Within DFT-r2SCAN, CaIn2O4 (Cmcm) (+1% biaxial strain in the (100) plane) is found to have a cell volume per atom of 13 Å³/atom.
ZrRh2Cu (No. 123) was studied in DFT-r2SCAN, where its magnetization M equals 0.0 μB per atom.
RhPtAuIn (No. 216) was studied in DFT-r2SCAN, where its free-carrier plasma frequency equals 5.15 eV, its Fermi-surface rms average of v_F equals 9.35 ×10⁵ m/s and its product of resistivity and mean free path equals 17.4 ×10⁻¹⁶ Ω m².
Co2Cu5Ni5 (C2/m) was studied in DFT-PBEsol, where its E_form equals 0.1 eV per atom.
Within DFT-r2SCAN, NbMn3B2 (P6/mmm) is found to have a L* (CIELAB colour) of 77, an a* of 4, a CIE b* of 1 and a C* (CIELAB color) of 4.
Within r2SCAN+rVV10, ordered Ba0.8Sr0.2S (No. 71) (at a temperature of 600 K) is found to have a frequency ω at which the normalized cumulative κ_L reaches 50% of 35 1/cm and a frequency ω at which the normalized cumulative κ_L reaches 90% of 92 1/cm.
N-type conduction in ZnAl2Se4 (No. 82) was studied in r2SCAN + spin-orbit coupling, where its Seebeck coefficient at 900 K and a carrier concentration of 1e+18 cm⁻³ equals -472 uV/K, its Seebeck coefficient at 900 K and a carrier concentration of 1e+19 cm⁻³ equals -282 uV/K and its Seebeck coefficient at 900 K and a carrier concentration of 1e+20 cm⁻³ equals -151 uV/K.
Rb2NaAl3F12 (No. 11) was studied in DFT-r2SCAN, where its mean Rb on-site force constant equals 31 N/m, its mean Na on-site force constant equals 63 N/m, its mean Al on-site force constant equals 404 N/m and its mean F on-site force constant equals 154 N/m.
LuGaO3 (No. 185) was studied in DFT-r2SCAN, where its B_0 equals 185 GPa.
Within DFT-r2SCAN, ScRh4Sn2 (No. 166) is found to have a width of the photon-energy range with hyperbolic dispersion of 0.00 eV and an average interband contribution to Im(ε) in the 800–2500 nm range of 35.
phase II KNO3 was studied in DFT-HSE06, where its computed energy band gap equals 5.1 eV.
Within DFT-PBEsol, Mg3Hf2TiIr3Ga3 (Imm2) is found to have a computed direct band gap of 1.138 eV.